{"compound": "Mg4Al3InP4O20", "space_group": "P1", "method": "PBEsol", "conventional cell volume (32 atoms) [Å³]": 412.0}
{"compound": "PbTlI2Br", "space_group": "No. 123", "method": "PBE", "unit cell volume [Å³]": 238.8, "number of formula units Z": 1}
{"compound": "LiMgMnIn12Ga2As16", "space_group": "Fmm2", "method": "r²SCAN+rVV10", "cell volume [Å³]": 3482, "number of atoms in the cell": 132, "volume per atom [Å³]": 26.38}
{"compound": "SnF2O3S2", "space_group": "P3121", "method": "r²SCAN+D3(BJ)", "unit cell volume (Z = 3) [Å³]": 364.5}
{"compound": "Pt8CsSi8", "space_group": "No. 89", "method": "r2SCAN", "unit cell volume (Z = 1) [Å³]": 326.1}
{"compound": "FeAl(BO3)2", "space_group": "R-3", "method": "r²SCAN+U", "volume of the unit cell (hexagonal axes, Z = 3) [Å³]": 254.1}
{"compound": "Al2Ni", "space_group": "No. 63", "method": "PBEsol", "unit cell volume (Z = 4) [Å³]": 157.5, "volume per atom [Å³]": 13.12}
{"compound": "Y4N2Br5Cl", "space_group": "Cm", "method": "r2SCAN", "cell volume V (24 atoms) [Å³]": 619.9, "volume per atom [Å³]": 25.83}
{"compound": "YRb3F6", "space_group": "No. 139", "method": "r2SCAN", "cell volume (20 atoms) [Å³]": 469.8, "volume per atom [Å³]": 23.49}
{"compound": "Li2Ca4PNSe2", "space_group": "I4/mmm", "method": "MACE-MPA-0 (machine-learned potential)", "cell volume (Z = 2) [Å³]": 434.1}
{"compound": "BeTi2B3", "space_group": "No. 74", "method": "r2SCAN", "unit cell volume (Z = 4) [Å³]": 219.4, "volume per atom [Å³]": 9.140}
{"compound": "Al2Cu2ZrY", "space_group": "No. 187", "method": "r²SCAN+SOC", "cell volume V (6 atoms) [Å³]": 110.4}